* AlZnSc (space group P6̄m2, no. 187): DFT-r2SCAN magnitude of e²qQ/h at the Zn site 17.6 MHz, highest Zn NQR frequency 5.28 MHz, main component Vzz of the EFG tensor at Al 2.23 ×10²¹ V/m², asymmetry parameter η of the Al EFG tensor 0.00, magnitude of e²qQ/h at the Al site 7.89 MHz, highest Al NQR frequency 2.37 MHz
* ZrSiO₄ (space group I4₁/amd, no. 141), pair made of nitrogen on the oxygen site and nitrogen on the oxygen site: DFT-HSE06 (remark: the host may rearrange around N_O–N_O(+3)) (3+/+) charge transition level above the VBM 1.88 eV, (3+/+) charge transition level below the CBM 4.57 eV
* Sr2AuN (space group R3m): DFT-r2SCAN first-order pressure coefficient of the electronic gap -24.4 meV/GPa, calculated dE_g/d ln V 1.17 eV, calculated dE_g^dir/d ln V 1.00 eV, bulk modulus B 48.0 GPa
* YBa₂CsCl₈ (space group P2/m, no. 10): r²SCAN+rVV10 calculated smallest direct gap 4.77 eV
* CsYSe₂O₆ (space group Pa3̄, no. 205): DFT-r2SCAN formation energy relative to the convex hull 0.0 meV/atom, cohesion energy 4.62 eV atom⁻¹, calculated density 4.55 g cm⁻³
* RuCdO₄ (space group P2/c, no. 13): r²SCAN shifted to the HSE06 gap calculated E_onset − Eg 0.13 eV, energy at which direct absorption first reaches 10 per micrometre 1.35 eV, optical absorption coefficient for vertical transitions at a wavelength of 589 nm 36 per μm, η_max of an ideal 0.5 μm thick solar cell (direct transitions only) 29.3 %
* BaNi2Sb2 (space group I4/mmm): DFT-r2SCAN per-atom electron population of the occupied Sb(5p) states 4.0, EF-referenced center of mass of the occupied Sb 5p partial DOS -3.35 eV
* Ag₃PSe₄ (space group Pmn2₁, no. 31): r²SCAN+rVV10 V/N 23.8 Å³ per atom
* ZnPtCa₄ (space group C2/c, no. 15): DFT-r2SCAN volume-normalised absorption cross-section of a small spherical particle in water over 400–700 nm 56 μm²/μm³, volume-normalised absorption cross-section of a small spherical particle in water over 700–1350 nm 5.3 μm²/μm³
* thortveitite-type Mn₂As₂O₇(001) surface, a half-occupied layer of Mn termination above 2 O: r²SCAN+U local moment on the manganese atoms nearest the surface 3.99 μB
* Cu2BeSiSe4 (space group I-42m), Ni on Cu's site, in the growth that favours it most: r²SCAN with HSE06 band edges (remark: further charges may be stable) defect formation energy with EF halfway between the VBM and CBM 1.07 eV
* Cs₂S₂ (space group Immm, no. 71): r²SCAN+rVV10 effective mass of holes in the b direction 1.3 mₑ, effective hole mass along the crystallographic c axis 1.8 mₑ, hole effective mass along the a axis 2.2 mₑ
* Hf₂S (space group P6₃/mmc, no. 194), -1.2% uniaxial strain along [11-20]: DFT (LDA) (remark: doubtful) D(E) averaged from about 0.2 eV below to about 0.2 eV above EF 0.476 states/eV per atom
* Sc8CoAu5Cu2 (space group I4/mmm): N12 (remark: doubtful) maximum spin magnetic moment on a single atom 0.219 μB
* CdCu₂SiTe₄ (space group Aem2, no. 39): DFT-PBEsol formation enthalpy -0.06 eV atom⁻¹
* NiFe₂Si (space group F4̄3m, no. 216): DFT-r2SCAN plasma energy ħω_p 6.24 eV, √⟨v_F²⟩ 6.22 ×10⁵ m/s, bulk resistivity × electron mean free path 9.50 ×10⁻¹⁶ Ω m², transport spin polarization 84 %
* TaU₃Rb₂O₁₂ (space group C2/m, no. 12): DFT-HSE06 highest U on-site moment magnitude within atom-centered spheres 0.86 μB
* Mn₂TlK₃Cl₉ (space group P3̄m1, no. 164): r²SCAN+U+rVV10 main component Vzz of the EFG tensor at Tl -5.89 ×10²¹ V/m², asymmetry parameter η of the Tl EFG tensor 0.00, main component Vzz of the EFG tensor at Mn 0.15 ×10²¹ V/m², asymmetry parameter η of the Mn EFG tensor 0.00, magnitude of e²qQ/h at the Mn site 1.20 MHz, highest Mn NQR frequency 0.360 MHz
* Cu₆Cs₄S₅ (space group P31m, no. 157): r²SCAN+rVV10 formation enthalpy -0.74 eV atom⁻¹
* SnZnAu₂S₄ (space group I4̄2m, no. 121): PBEsol+D3(BJ) frequency of the lowest Γ-point optical mode (negative values denote imaginary frequencies) -46.75 cm-1
* NaKSe(100) surface (space group Pnma, no. 62): r²SCAN+rVV10 surface ionisation energy 3.03 eV
* ZrCu₂CaO₄ (space group P2/c, no. 13): DD-RSH-CAM with spin-orbit coupling calculated Eg 4.61 eV
* Rh₂LaGeSb (space group P4/nmm, no. 129): DFT-r2SCAN rigidity modulus 45.1 GPa, elastic modulus 121 GPa, Poisson coefficient 0.35, calculated density 8.88 g cm⁻³, bulk modulus B 132 GPa, universal anisotropy factor AU 0.55
* In₂CaN₂ (space group R3̄m, no. 166): DFT-r2SCAN calculated density 6.07 g cm⁻³, ΔE vs. competing phases -80 meV/atom, cohesion energy 3.86 eV atom⁻¹